Q: What does r2SCAN give for AlFe₆Ge (space group Cmmm)?
A: The E_hull is 6 meV per atom, the cohesive energy E_c is 4.56 eV/atom, the N(E_F) is 0.40 per eV per atom, the bare electronic specific heat coefficient γ is 7.44 mJ/(mol K²) and the density is 7.43 g/cc.

Task: estimate the r2SCAN result for Pd₂₀Ce₃Ge₆ (space group Fm3̄m).
Answer: E_hull 0.0 meV per atom, cohesive energy E_c 4.70 eV/atom, N(E_F) 0.49 per eV per atom, bare electronic specific heat coefficient γ 33.9 mJ/(mol K²) and density 10.17 g/cc

Q: What does r2SCAN give for Ga₂Cu₃Ni₄ (space group P3̄m1)?
A: The E_hull is 40 meV per atom, the cohesive energy E_c is 4.19 eV/atom, the N(E_F) is 0.29 per eV per atom, the bare electronic specific heat coefficient γ is 6.12 mJ/(mol K²) and the density is 9.17 g/cc.

Task: estimate the r2SCAN result for OsCaO₃ (space group Pnma).
Answer: E_hull 86 meV per atom, cohesive energy E_c 5.71 eV/atom, N(E_F) 0.30 per eV per atom, bare electronic specific heat coefficient γ 3.55 mJ/(mol K²), density 8.05 g/cc and formation energy per atom including spin-orbit coupling -1.975 eV/atom

Task: estimate the r2SCAN result for AuPd₂Ca₆ (space group Immm).
Answer: E_hull 55 meV per atom, cohesive energy E_c 3.20 eV/atom, N(E_F) 0.59 per eV per atom, bare electronic specific heat coefficient γ 12.60 mJ/(mol K²), density 4.22 g/cc and formation energy per atom including spin-orbit coupling -0.523 eV/atom

Q: What does r2SCAN give for V₂Ti₃Ge₃ (space group P6₃/mcm)?
A: The E_hull is 0.0 meV per atom, the cohesive energy E_c is 5.06 eV/atom, the N(E_F) is 0.43 per eV per atom, the bare electronic specific heat coefficient γ is 8.00 mJ/(mol K²) and the density is 6.35 g/cc.

Task: estimate the r2SCAN result for Cu₄Ca₃Sb₄ (space group P3̄m1).
Answer: E_hull 50 meV per atom, cohesive energy E_c 3.51 eV/atom, N(E_F) 0.30 per eV per atom, bare electronic specific heat coefficient γ 7.8 mJ/(mol K²), density 5.59 g/cc and formation energy per atom including spin-orbit coupling -0.597 eV/atom

Task: estimate the r²SCAN+rVV10 result for C22H16AgN2O8S8 (space group P-1).
Answer: E_hull 417 meV per atom, cohesive energy E_c 4.74 eV/atom, N(E_F) 0.06 per eV per atom, bare electronic specific heat coefficient γ 8.0 mJ/(mol K²) and density 2.05 g/cc

Q: What does r2SCAN give for Ba3Sn9Bi2 (space group Immm)?
A: The E_hull is 128 meV per atom, the cohesive energy E_c is 3.20 eV/atom, the N(E_F) is 0.44 per eV per atom, the bare electronic specific heat coefficient γ is 14.6 mJ/(mol K²), the density is 6.86 g/cc and the formation energy per atom including spin-orbit coupling is -0.344 eV/atom.

Task: estimate the r2SCAN result for Ni15SnGe4 (space group P4/mmm).
Answer: E_hull 7 meV per atom, cohesive energy E_c 4.64 eV/atom, N(E_F) 0.46 per eV per atom, bare electronic specific heat coefficient γ 21.6 mJ/(mol K²), density 9.45 g/cc and formation energy per atom including spin-orbit coupling -0.216 eV/atom

Q: What does r2SCAN give for AlNi₄Ca₂P₃ (space group P4̄m2)?
A: The E_hull is 72 meV per atom, the cohesive energy E_c is 4.49 eV/atom, the N(E_F) is 0.56 per eV per atom, the bare electronic specific heat coefficient γ is 13.2 mJ/(mol K²) and the density is 4.99 g/cc.

Task: estimate the r2SCAN result for Zn₁₁CuHf (space group C2/m).
Answer: E_hull 3 meV per atom, cohesive energy E_c 2.17 eV/atom, N(E_F) 0.19 per eV per atom, bare electronic specific heat coefficient γ 5.9 mJ/(mol K²), density 8.63 g/cc and formation energy per atom including spin-orbit coupling -0.133 eV/atom